[r2SCAN+rVV10] rhombohedral Sn₃Ge₂Te₅ (R3m): conventional cell volume (hexagonal axes) = 905.7 Å³, number of formula units Z = 3, volume per atom = 30.19 Å³
[r2SCAN meta-GGA] Mg2Ti2NbN5 (Pnma): unit-cell volume (40 atoms) = 394.8 Å³
[r2SCAN meta-GGA] rhombohedral Np₃PtTl₂O₁₂ (R3̄m): volume of the unit cell (hexagonal axes, 54 atoms) = 941.2 Å³
[r2SCAN meta-GGA] cristobalite-like BPO₄: volume of the unit cell = 126.1 Å³, number of atoms in the cell = 12
[SCAN] CsCl-type RuSi: conventional cell volume (2 atoms) = 24.25 Å³
[rev-vdW-DF2] triclinic PdSe₅SF₂ (P1): volume of the unit cell (9 atoms) = 193.6 Å³, volume per atom = 21.51 Å³
[revTPSS] tetragonal Ag₂KPS₄ (I4̄2m): cell volume V = 361.1 Å³, number of atoms in the cell = 16
[r2SCAN+D3(BJ)] rhombohedral AlV₃NbTa (R3m): cell volume V (hexagonal axes) = 267.7 Å³, number of atoms in the cell = 18
[r2SCAN meta-GGA] Sc4Pd2ZnIn (R-3m): unit cell volume (hexagonal axes) = 459.6 Å³, number of atoms in the cell = 24, volume per atom = 19.15 Å³
[SevenNet-l3i5 (machine-learned potential)] rhombohedral SnCuO₃ (R32): cell volume V (hexagonal axes, Z = 6) = 352.1 Å³
[r2SCAN meta-GGA] tetragonal SnPbZn₁₀ (I4₁/amd): conventional cell volume (Z = 4) = 827.0 Å³, volume per atom = 17.23 Å³
[MACE-MPA-0 (machine-learned potential)] orthorhombic Zn₂Hg₂SnS₅ (Imm2): volume of the conventional unit cell (Z = 2) = 497.2 Å³, volume per atom = 24.86 Å³
[DFT (PBE)] HgZnSe2 (P63mc): unit cell volume (8 atoms) = 216.6 Å³
[MEAM (force field)] CrNi5 (P-62m): volume of the conventional unit cell = 66.38 Å³, number of formula units Z = 1
[DFT (PBEsol)] Ag2SnSb (R3m): volume of the unit cell (hexagonal axes) = 280.3 Å³, number of atoms in the cell = 12, volume per atom = 23.36 Å³
[r2SCAN meta-GGA] AlCr2TiN4 (Imma): cell volume = 284.8 Å³, number of atoms in the cell = 32
[SevenNet-0 (machine-learned potential)] orthorhombic IrMn₃Hf₄ (Pmmm): unit cell volume (Z = 1) = 128.1 Å³
[r2SCAN meta-GGA] tetragonal CaRbCsCl₂Br₂ (I4mm): unit cell volume (14 atoms) = 512.1 Å³
[r2SCAN meta-GGA] cubic Cr₄InMnSe₈ (F4̄3m): unit cell volume (56 atoms) = 1259 Å³
[SCAN+rVV10] orthorhombic Ag₂SiTe₃ (Imm2): unit cell volume (12 atoms) = 353.6 Å³
[DFT (PBEsol)] Hf6SnBi2 (P-62m): volume of the unit cell = 200.5 Å³, number of atoms in the cell = 9
[r2SCAN+D3(BJ)] triclinic C₁₂H₁₂N₂Te₂ (P1̄): unit cell volume = 315.1 Å³, number of formula units Z = 1
[DFT (PBEsol)] rhombohedral CuLi₄Br₅ (R3m): volume of the unit cell (hexagonal axes) = 713.0 Å³, number of formula units Z = 3
[MACE-MPA-0 (machine-learned potential)] monoclinic Al₇Co (P2/m): conventional cell volume = 120.7 Å³, number of formula units Z = 1, volume per atom = 15.09 Å³
[HSE06 hybrid DFT] cubic WCaBa₂O₆ (Fm3̄m): unit-cell volume = 592.0 Å³, number of atoms in the cell = 40
[DFT (PBEsol)] Ba8Sr7NdBi8In8O48 (P1): conventional cell volume (Z = 1) = 1174 Å³
[optB86b-vdW] FeNbS2Se2 (P-6m2): volume of the unit cell (6 atoms) = 113.0 Å³, volume per atom = 18.83 Å³
[r2SCAN+rVV10] KSeCN (R3m): unit cell volume (hexagonal axes, 12 atoms) = 285.5 Å³
[DFT (PBEsol)] Mo7Ge (Pm-3): unit-cell volume (Z = 1) = 121.8 Å³
[vdW-DF-cx] tetragonal Zn₂SnCdTe₄ (I4̄): cell volume = 550.5 Å³, number of atoms in the cell = 16
[rev-vdW-DF2] rhombohedral SrBaPBr (R3m): volume of the unit cell (hexagonal axes, 12 atoms) = 406.4 Å³
[TPSS] tetragonal AlPtRuTi (P4mm): cell volume V = 57.89 Å³, number of atoms in the cell = 4